Calculated properties

1. CaCuICl2 (P-3m1, No. 164): HSE computed band gap 3.35 eV
2. FeNi3 (Fm-3m): GGA-PBEsol computed band gap 0.00 eV